Computed values

According to DFT-r2SCAN, chalcopyrite AgAlSe$_{2}$ has an a-axis CTE at 300 K of 12.9 ×10⁻⁶ K⁻¹, a thermal expansion coefficient along the b axis at 300 K of 12.9 ×10⁻⁶ K⁻¹ and an axial thermal expansivity α$_{c}$ at 300 K of -6.2 ×10⁻⁶ K⁻¹.